Fm-3m Ir(100) on Fm-3m SnF3(100) by r²SCAN+rVV10 -> d_min (film–substrate) 2.15 Å, interfacial dipole -1.34 eV